SnSiO4 [P312]
functional: DFT (PBEsol)
volume of the unit cell: 469.0 Å³
number of formula units Z: 4

hexagonal V$_4$CrRh [P6$_3$/mmc, hexagonal]
functional: r2SCAN meta-GGA
volume of the unit cell: 157.8 Å³
number of formula units Z: 2

rhombohedral K$_4$Zn$_7$Sn$_6$Sb$_{10}$ [R3c, rhombohedral]
functional: HSEsol
cell volume V (hexagonal axes): 4823 Å³
number of atoms in the cell: 162
volume per atom: 29.77 Å³

tetragonal HfAg$_5$ [P4/mmm, tetragonal]
functional: r2SCAN meta-GGA
volume of the unit cell: 107.8 Å³
number of formula units Z: 1

monoclinic Dy$_3$NiSn$_3$ [C2/m, monoclinic]
functional: r2SCAN meta-GGA
cell volume V (Z = 4): 680.1 Å³
volume per atom: 24.29 Å³

rhombohedral Ba$_2$N [R$\bar{3}$m, rhombohedral]
functional: r²SCAN+rVV10
volume of the conventional unit cell (hexagonal axes, Z = 3): 312.2 Å³

trigonal YAgTe$_2$ [P$\bar{3}$m1, trigonal]
functional: HSE06 hybrid DFT
unit cell volume (4 atoms): 115.4 Å³

cubic ScOF [P2$_1$3, cubic]
functional: r2SCAN meta-GGA
unit cell volume (12 atoms): 137.6 Å³

monoclinic Nb$_3$WS$_8$ [Cm, monoclinic]
functional: rev-vdW-DF2
unit cell volume: 454.6 Å³
number of atoms in the cell: 24
volume per atom: 18.94 Å³

cubic In$_4$SnSe$_4$ [Pa$\bar{3}$, cubic]
functional: HSE06 hybrid DFT
volume of the conventional unit cell: 2165 Å³
number of atoms in the cell: 72

rhombohedral Lu$_3$O$_4$F [R$\bar{3}$m, rhombohedral]
functional: HSE06 hybrid DFT
cell volume (hexagonal axes): 319.4 Å³
number of atoms in the cell: 24

rhombohedral NaP$_3$ [R$\bar{3}$m, rhombohedral]
functional: r2SCAN meta-GGA
remark: doubtful: it relaxed to a cell whose proportions differ from the given one's by over 8%
volume of the unit cell (hexagonal axes): 379.5 Å³
number of formula units Z: 3

monoclinic Rb$_2$U$_3$TaO$_{12}$ [C2/m, monoclinic]
functional: r²SCAN+U
cell volume V (36 atoms): 664.2 Å³
volume per atom: 18.45 Å³

tetragonal Cu$_2$InAlSe$_4$ [I$\bar{4}$, tetragonal]
functional: HISS
unit-cell volume: 369.5 Å³
number of formula units Z: 2
volume per atom: 23.10 Å³

KNa2ZnF6 [P21/c]
functional: r2SCAN meta-GGA
unit cell volume: 277.4 Å³
number of formula units Z: 2

hexagonal WN [P6$_3$mc, hexagonal]
functional: CHGNet 0.3.0 (machine-learned potential)
volume of the conventional unit cell (Z = 2): 47.56 Å³

Sc2GaAlO6 [R3]
functional: DFT-LDA
cell volume (hexagonal axes): 301.9 Å³
number of atoms in the cell: 30

1T-TaSe2 [P-3m1]
functional: r²SCAN+rVV10
volume of the conventional unit cell (3 atoms): 66.95 Å³

monoclinic MgSiP$_2$O$_8$ [C2/m, monoclinic]
functional: r²SCAN+rVV10
unit-cell volume (Z = 2): 235.4 Å³
volume per atom: 9.809 Å³

WMoS2Se2 [Cm]
functional: PBE+D3(BJ)
volume of the unit cell: 223.7 Å³
number of atoms in the cell: 12

orthorhombic CeNi$_2$Al$_5$ [Immm, orthorhombic]
functional: DFT (PBE)
volume of the conventional unit cell (Z = 2): 268.2 Å³

rhombohedral LaIr$_3$ [R$\bar{3}$m, rhombohedral]
functional: rVV10
cell volume (hexagonal axes): 699.5 Å³
number of atoms in the cell: 36

2H-AlP
functional: rev-vdW-DF2
unit cell volume (4 atoms): 83.18 Å³
volume per atom: 20.79 Å³

orthorhombic RbKPa$_2$Si$_4$O$_{14}$ [Amm2, orthorhombic]
functional: r2SCAN meta-GGA
volume of the unit cell: 749.3 Å³
number of atoms in the cell: 44